According to r2SCAN+rVV10, a two-dimensional (2D) nanosheet of Zr3NbS8 (R-3m, no. 166) (2 layers) has an energy of cleavage of 0.30 J m-2. According to HSE06+D3, a two-dimensional (2D) nanosheet of InGa3Te2Se2 (Cm, no. 8) (2 layers) has an energy of cleavage of 0.19 J m-2. According to rev-vdW-DF2, a two-dimensional (2D) nanosheet of YI3 (R-3, no. 148) (1 layer) has an energy of cleavage of 0.18 J m-2. According to PET-OMat-S+D3(BJ) (machine-learned potential), a two-dimensional (2D) nanosheet of TeAsCl (P6_3mc, no. 186) (2 layers) has an energy of cleavage of 0.45 J m-2. At the r2SCAN+D3(BJ) level, a sheet of Sn4GeSSe9 (Cm) (2 layers) shows an energy of cleavage of 0.33 J m-2. At the r2SCAN+D3(BJ) level, a two-dimensional (2D) nanosheet of Cu2MoBr6 (R-3, no. 148) (2 layers) shows an energy of cleavage of 0.31 J m-2. According to HSE06+D3, a two-dimensional (2D) nanosheet of ordered In0.25Ga0.75Se (P2/m, no. 10) (2 layers) has an energy of cleavage of 0.19 J m-2. At the rVV10 level, a two-dimensional (2D) nanosheet of Sb6S4Te5 (C2/m, no. 12) (1 layer) shows an energy of cleavage of 0.43 J m-2.